Q: What does DFT (r2SCAN) give for Sc2Cu2Ge4O13 [P2_1/m]?
A: The elastic stiffness constant C46 is 5.8 GPa.

Q: What does DFT (r2SCAN) give for the Y-Mg-Ag compound Y3Mg4Ag [P4/mmm]?
A: The elastic stiffness constant C11 is 66.1 GPa, the elastic stiffness constant C12 is 33.8 GPa, the elastic stiffness constant C13 is 41.1 GPa, the elastic stiffness constant C33 is 58.8 GPa, the elastic stiffness constant C44 is 34.0 GPa and the elastic stiffness constant C66 is 42.2 GPa.

Q: What does r2SCAN+rVV10 give for UO2(O2)·4H2O [C2/c]?
A: The elastic stiffness constant C46 is -1.5 GPa.

Task: estimate the DFT (r2SCAN) result for the Pd-Pt-Au compound Pd4Pt2Au [C2/m].
Answer: elastic stiffness constant C44 69.8 GPa, elastic stiffness constant C55 40.1 GPa, elastic stiffness constant C66 76.7 GPa, elastic stiffness constant C15 -20.9 GPa, elastic stiffness constant C25 5.2 GPa and elastic stiffness constant C35 18.4 GPa

Q: What does DFT (r2SCAN) give for the Ca-In-Ga compound Ca8InGa2 [C2/m]?
A: The elastic stiffness constant C11 is 48.7 GPa, the elastic stiffness constant C12 is 12.0 GPa, the elastic stiffness constant C13 is 13.4 GPa, the elastic stiffness constant C22 is 59.5 GPa, the elastic stiffness constant C23 is 19.0 GPa and the elastic stiffness constant C33 is 51.8 GPa.

Q: What does DFT (r2SCAN) give for the Cu-Au-Ga compound CuAuGa [Ama2]?
A: The elastic stiffness constant C44 is 28.8 GPa, the elastic stiffness constant C55 is 32.6 GPa and the elastic stiffness constant C66 is 21.7 GPa.

Task: estimate the DFT (r2SCAN) result for Zn3As2O6 [Pbam].
Answer: elastic stiffness constant C44 17.7 GPa, elastic stiffness constant C55 19.3 GPa and elastic stiffness constant C66 25.1 GPa

Q: What does r2SCAN+rVV10 give for AgAu2SnTe4 [I-42m]?
A: The elastic stiffness constant C11 is 62.8 GPa, the elastic stiffness constant C12 is 50.0 GPa, the elastic stiffness constant C13 is 50.5 GPa, the elastic stiffness constant C33 is 64.3 GPa, the elastic stiffness constant C44 is 17.4 GPa and the elastic stiffness constant C66 is 17.0 GPa.

Task: estimate the DFT (r2SCAN) result for Al4SnO7 [Pmn21].
Answer: elastic stiffness constant C44 23.0 GPa, elastic stiffness constant C55 30.1 GPa and elastic stiffness constant C66 46.5 GPa

Task: estimate the r2SCAN+rVV10 and r2SCAN result for In2CdSiAs4 [I-42m].
Answer: elastic stiffness constant C11 94.9 GPa, elastic stiffness constant C12 49.6 GPa, elastic stiffness constant C13 52.6 GPa, elastic stiffness constant C33 86.5 GPa, elastic stiffness constant C44 42.5 GPa and elastic stiffness constant C66 39.9 GPa

Q: What does DFT (r2SCAN) give for lutetium bismuth oxide (Lu2BiO2) [I4/mmm]?
A: The elastic stiffness constant C11 is 155 GPa, the elastic stiffness constant C12 is 82.2 GPa, the elastic stiffness constant C13 is 35.1 GPa, the elastic stiffness constant C33 is 129 GPa, the elastic stiffness constant C44 is 21.9 GPa and the elastic stiffness constant C66 is 67.0 GPa.

Q: What does DFT (r2SCAN) give for La2Pd4CuGe3 [P-4m2]?
A: The elastic stiffness constant C11 is 173 GPa, the elastic stiffness constant C12 is 65.8 GPa, the elastic stiffness constant C13 is 107 GPa, the elastic stiffness constant C33 is 156 GPa, the elastic stiffness constant C44 is 38.0 GPa and the elastic stiffness constant C66 is 11.4 GPa.

Q: What does DFT (r2SCAN) give for CuNbO3 [R-3c]?
A: The elastic stiffness constant C11 is 353 GPa, the elastic stiffness constant C12 is 199 GPa, the elastic stiffness constant C13 is 172 GPa, the elastic stiffness constant C33 is 287 GPa, the elastic stiffness constant C44 is 72.6 GPa and the elastic stiffness constant C14 is -48.9 GPa.

Q: What does DFT (r2SCAN) give for AlInCu2SeS3 [P1]?
A: The elastic stiffness constant C11 is 100 GPa, the elastic stiffness constant C12 is 62.3 GPa, the elastic stiffness constant C13 is 64.7 GPa, the elastic stiffness constant C22 is 101 GPa, the elastic stiffness constant C23 is 64.8 GPa and the elastic stiffness constant C33 is 102 GPa.

Task: estimate the r2SCAN+U result for zinc cobalt palladium oxide (ZnCoPdO4) [Imma].
Answer: elastic stiffness constant C44 65.1 GPa, elastic stiffness constant C55 60.2 GPa and elastic stiffness constant C66 41.0 GPa

Q: What does DFT (r2SCAN) give for strontium lanthanum silicide (SrLaSi4) [I-4m2]?
A: The elastic stiffness constant C11 is 114 GPa, the elastic stiffness constant C12 is 39.5 GPa, the elastic stiffness constant C13 is 38.2 GPa, the elastic stiffness constant C33 is 181 GPa, the elastic stiffness constant C44 is 51.0 GPa and the elastic stiffness constant C66 is 42.3 GPa.

Q: What does DFT (r2SCAN) give for yttrium rhodium carbide (YRhC2) [Amm2]?
A: The elastic stiffness constant C44 is 108 GPa, the elastic stiffness constant C55 is 55.8 GPa and the elastic stiffness constant C66 is 67.4 GPa.

Task: estimate the DFT (r2SCAN) result for Sc8Ni2Ir [C2/m].
Answer: elastic stiffness constant C46 5.2 GPa

Q: What does r2SCAN+rVV10 give for C8H16CuN8Pt [P-1]?
A: The elastic stiffness constant C44 is 10.4 GPa, the elastic stiffness constant C55 is 9.3 GPa, the elastic stiffness constant C66 is 8.2 GPa, the elastic stiffness constant C14 is 0.9 GPa, the elastic stiffness constant C15 is 2.0 GPa and the elastic stiffness constant C16 is -3.1 GPa.

Q: What does r2SCAN+rVV10 give for C2H2AgClN2S2 [P2_12_12_1]?
A: The elastic stiffness constant C11 is 22.0 GPa, the elastic stiffness constant C12 is 7.0 GPa, the elastic stiffness constant C13 is 18.8 GPa, the elastic stiffness constant C22 is 72.4 GPa, the elastic stiffness constant C23 is 15.4 GPa and the elastic stiffness constant C33 is 33.6 GPa.

Task: estimate the DFT (r2SCAN) result for tin phosphide (SnP7) [P2_1/c].
Answer: elastic stiffness constant C44 17.9 GPa, elastic stiffness constant C55 18.8 GPa, elastic stiffness constant C66 15.7 GPa, elastic stiffness constant C15 -0.7 GPa, elastic stiffness constant C25 1.4 GPa and elastic stiffness constant C35 -0.1 GPa

Q: What does DFT (r2SCAN) give for Cu2AgSiSe4 [I-42m]?
A: The elastic stiffness constant C11 is 83.0 GPa, the elastic stiffness constant C12 is 66.3 GPa, the elastic stiffness constant C13 is 58.3 GPa, the elastic stiffness constant C33 is 78.5 GPa, the elastic stiffness constant C44 is 25.0 GPa and the elastic stiffness constant C66 is 31.8 GPa.

Q: What does DFT (r2SCAN) give for silver scandium tin selenide (Ag3Sc3SnSe8) [R-3m]?
A: The elastic stiffness constant C11 is 107 GPa, the elastic stiffness constant C12 is 39.0 GPa, the elastic stiffness constant C13 is 39.0 GPa, the elastic stiffness constant C33 is 76.4 GPa, the elastic stiffness constant C44 is 10.2 GPa and the elastic stiffness constant C14 is -1.0 GPa.

Q: What does r2SCAN+U give for magnesium tantalum vanadium oxide (MgTaV2O6) [P1]?
A: The elastic stiffness constant C24 is 7.9 GPa, the elastic stiffness constant C25 is -5.6 GPa, the elastic stiffness constant C26 is 1.4 GPa, the elastic stiffness constant C34 is 10.2 GPa, the elastic stiffness constant C35 is -4.6 GPa and the elastic stiffness constant C36 is -0.8 GPa.

Q: What does DFT (r2SCAN) give for Pt2AuZn6 [C2/m]?
A: The elastic stiffness constant C11 is 194 GPa, the elastic stiffness constant C12 is 134 GPa, the elastic stiffness constant C13 is 108 GPa, the elastic stiffness constant C22 is 180 GPa, the elastic stiffness constant C23 is 127 GPa and the elastic stiffness constant C33 is 184 GPa.

Task: estimate the DFT (r2SCAN) result for PdHgP2O7 [C2/c].
Answer: elastic stiffness constant C11 102 GPa, elastic stiffness constant C12 31.6 GPa, elastic stiffness constant C13 52.1 GPa, elastic stiffness constant C22 44.4 GPa, elastic stiffness constant C23 49.7 GPa and elastic stiffness constant C33 88.8 GPa

Task: estimate the DFT (r2SCAN) result for double perovskite ReYBa2O6.
Answer: elastic stiffness constant C11 259 GPa, elastic stiffness constant C12 101 GPa and elastic stiffness constant C44 61.7 GPa

Q: What does r2SCAN+rVV10 give for MnTi2S6 [C2/m]?
A: The elastic stiffness constant C44 is 32.0 GPa, the elastic stiffness constant C55 is 36.5 GPa, the elastic stiffness constant C66 is 22.8 GPa, the elastic stiffness constant C15 is 16.3 GPa, the elastic stiffness constant C25 is 8.7 GPa and the elastic stiffness constant C35 is 31.3 GPa.

Task: estimate the DFT (r2SCAN) result for Cr3MnRh12 [P4/mmm].
Answer: elastic stiffness constant C11 358 GPa, elastic stiffness constant C12 170 GPa, elastic stiffness constant C13 170 GPa, elastic stiffness constant C33 357 GPa, elastic stiffness constant C44 173 GPa and elastic stiffness constant C66 176 GPa

Task: estimate the DFT (r2SCAN) result for the Y-Fe-Zn compound Y4FeZn [C2/c].
Answer: elastic stiffness constant C44 14.9 GPa, elastic stiffness constant C55 27.4 GPa, elastic stiffness constant C66 19.5 GPa, elastic stiffness constant C15 4.7 GPa, elastic stiffness constant C25 -2.2 GPa and elastic stiffness constant C35 -8.2 GPa

Q: What does DFT (r2SCAN) give for strontium sulfite [P2_1/m]?
A: The elastic stiffness constant C46 is 3.8 GPa.

Task: estimate the DFT (r2SCAN) result for scandium zirconium phosphide (Sc4ZrP5) [Immm].
Answer: elastic stiffness constant C11 207 GPa, elastic stiffness constant C12 40.4 GPa, elastic stiffness constant C13 83.7 GPa, elastic stiffness constant C22 256 GPa, elastic stiffness constant C23 40.3 GPa and elastic stiffness constant C33 206 GPa